DFT results

Q: What does r2SCAN with HSE06 band edges give for a substitutional lanthanum impurity at the strontium site in double perovskite Sr2ScSbO6 (space group P21/c) (at the allowed chemical potentials that minimize its formation energy)?
A: The E_form (E_F at midgap) is -0.27 eV.